First-principles data

Q: What does HSE06 give for rhombohedral CrGaTa3V3 (R3, No. 146)?
A: The unit cell volume (hexagonal axes) is 358.0 Å³ and the number of formula units Z is 3.

Q: What does PBE give for antifluorite Li2S (Fm-3m)?
A: The cell volume (Z = 4) is 186.5 Å³.

Q: What does r2SCAN+SOC give for cubic AgAuCaIn (F-43m, No. 216)?
A: The volume of the conventional unit cell (Z = 4) is 338.1 Å³.

Task: estimate the PBEsol result for monoclinic Bi3Sb (Pm, No. 6).
Answer: unit cell volume (Z = 1) 134.0 Å³

Task: estimate the r2SCAN+U result for V(SO4)2 (P1).
Answer: volume of the conventional unit cell (33 atoms) 429.0 Å³

Q: What does r2SCAN+rVV10 give for trigonal Cu3O2Tl (P-3m1, No. 164)?
A: The volume of the unit cell is 90.96 Å³ and the number of atoms in the cell is 6.

Task: estimate the PBEsol result for monoclinic AsGaIn2P2 (Cc, No. 9).
Answer: conventional cell volume (Z = 4) 583.7 Å³ and volume per atom 24.32 Å³

Q: What does LDA give for cubic Cl6GaW (F-43m, No. 216)?
A: The cell volume V is 779.0 Å³ and the number of formula units Z is 4.

Task: estimate the PBEsol result for trigonal Al3AsP2 (P3m1, No. 156).
Answer: cell volume V (Z = 2) 255.1 Å³ and volume per atom 21.26 Å³

Task: estimate the PBE+U result for phenakite-type Li2MoO4.
Answer: volume of the unit cell (hexagonal axes) 1768 Å³ and number of formula units Z 18

Task: estimate the r2SCAN result for cubic NaO8Pd6Pu (Pm-3, No. 200).
Answer: cell volume (16 atoms) 194.2 Å³ and volume per atom 12.14 Å³

Q: What does HSE06 give for monoclinic Ag2Ba2Cu2SSe3 (Cm, No. 8)?
A: The unit cell volume is 481.1 Å³, the number of atoms in the cell is 20 and the volume per atom is 24.06 Å³.

Task: estimate the MS1 result for tetragonal AuPd2V (P4/mmm, No. 123).
Answer: unit-cell volume (4 atoms) 59.05 Å³

Task: estimate the PET-OMat-S (machine-learned potential) result for tetragonal Mo4NbTi3 (P4/mmm, No. 123).
Answer: conventional cell volume (8 atoms) 128.8 Å³

Task: estimate the LDA result for cubic AgPdRhZn (F-43m, No. 216).
Answer: volume of the conventional unit cell (16 atoms) 225.0 Å³

Task: estimate the PET-OMat-S (machine-learned potential) result for tetragonal Al3Cu2Pt3 (P4mm, No. 99).
Answer: volume of the conventional unit cell (Z = 1) 116.7 Å³

Q: What does PBEsol give for Ba2Au6MgTl5 (Pm)?
A: The volume of the conventional unit cell is 347.4 Å³, the number of formula units Z is 1 and the volume per atom is 24.82 Å³.

Q: What does r2SCAN give for monoclinic Hf2N4Zr (C2/m, No. 12)?
A: The conventional cell volume (14 atoms) is 186.3 Å³.

Task: estimate the r2SCAN+U result for triclinic AsMnO4 (P-1, No. 2).
Answer: unit-cell volume (12 atoms) 166.0 Å³

Task: estimate the r2SCAN result for tetragonal CoNb2 (I4/mcm, No. 140).
Answer: volume of the conventional unit cell (Z = 4) 184.8 Å³ and volume per atom 15.40 Å³

Task: estimate the MACE-MPA-0 (machine-learned potential) result for GaSb (Cmc21).
Answer: volume of the conventional unit cell (Z = 4) 237.8 Å³

Task: estimate the SCAN+rVV10 result for cubic AlFe3 (Fm-3m, No. 225) (remark: doubtful).
Answer: cell volume V (Z = 4) 189.7 Å³

Task: estimate the rVV10 result for cubic BaO3Zr (Pm-3m, No. 221).
Answer: cell volume V 76.30 Å³ and number of atoms in the cell 5

Task: estimate the r2SCAN result for triclinic BCsS6Sn2 (P1, No. 1).
Answer: volume of the unit cell (20 atoms) 525.0 Å³ and volume per atom 26.25 Å³